Task: estimate the r2SCAN+rVV10 result for Hg3Cs2Te4 (Pnma).
Answer: D_calc 6.33 g/cm^3, signed distance to the hull of all other phases (positive above) 62 meV/atom and atomisation energy per atom 2.09 eV per atom

Task: estimate the HSE06 result for MoTaBa2O6 (Fm-3m).
Answer: D_calc 7.83 g/cm^3

Q: What does r2SCAN+rVV10 give for BePt (Pm-3m)?
A: The D_calc is 15.07 g/cm^3, the signed distance to the hull of all other phases (positive above) is -27 meV/atom, the atomisation energy per atom is 5.76 eV per atom and the density of states at the Fermi energy is 0.40 per eV per atom.

Q: What does r2SCAN give for PdBaBr6 (R-3)?
A: The D_calc is 4.61 g/cm^3 and the atomisation energy per atom is 2.84 eV per atom.